Computed values

We ran r²SCAN on trigonal InSn<sub>2</sub>Te<sub>3</sub> (P-3m1, #164) and found that its total spin moment per formula unit is 0.00 μB.

We ran r2SCAN+rVV10 on Cs3ReO5 (Cmcm) and found that its net moment m per formula unit is 0.00 Bohr magnetons.

When tetragonal Co<sub>2</sub>TiGa (I4/mmm, #139) is calculated with r²SCAN, the total spin moment is 0.00 μB per formula unit.

When cubic LiIn<sub>2</sub>S<sub>4</sub> (Fd-3m, #227) is calculated with LDA, the magnetic moment is 0.00 μB per formula unit.